First-principles data

According to HSE06@PBE, orthorhombic-I hafnium oxide (+1.6% equibiaxial strain in (100)) has a calculated band-gap energy of 5.85 eV. Experimentally, unstrained HfO2 (phase not stated) has a band gap of 5.68 eV.

At the GGA-PBEsol level, AlRu₂Mo₃ in P4/mmm shows a ρ of 9.853 g cm⁻³, a mean distance to the closest neighbouring atom of 2.694 Å, a lattice constant a of 2.768 Å, a length of lattice vector c of 11.37 Å and a mean distance d_avg of the 12 nearest atoms from the Mo site of 2.739 Å.